1. Cr₃SnN in No. 115: r2SCAN rms displacement along one axis at 0 K (Cr) 0.045 Å, rms displacement along one axis at 0 K (Sn) 0.037 Å, rms displacement along one axis at 0 K (N) 0.053 Å
2. ZnInGaS₄ in No. 82: r2SCAN rms displacement along one axis at 0 K (Zn) 0.049 Å, rms displacement along one axis at 0 K (In) 0.041 Å, rms displacement along one axis at 0 K (Ga) 0.044 Å, rms displacement along one axis at 0 K (S) 0.052 Å
3. BaMnSe₂ in No. 14: r2SCAN+rVV10 rms displacement along one axis at 0 K (Ba) 0.041 Å, rms displacement along one axis at 0 K (Mn) 0.050 Å, rms displacement along one axis at 0 K (Se) 0.047 Å
4. spinel magnesium gallium oxide in No. 227: r2SCAN rms displacement along one axis at 0 K (Mg) 0.047 Å, rms displacement along one axis at 0 K (Ga) 0.035 Å, rms displacement along one axis at 0 K (O) 0.051 Å